Computed values

Compound  Space group  Case  Method  Surface ionization energy [eV]
GaInAg2Te4 (001) surface  No. 82  terminated by half a layer of Te, with AgGa beneath, from the bulk band edges  HSE06  5.1
lithium manganese silicate (Li2MnSiO4)  No. 31  (120)-oriented surface, Li-terminated, with MnO, O and LiO beneath, from the bulk band edges  r2SCAN+U  5.0
Li4SSe (101) surface  No. 123  6.7 Å film  HSE06  5.2
C2O7S (10-3) surface  No. 4  -  r2SCAN+rVV10  8.6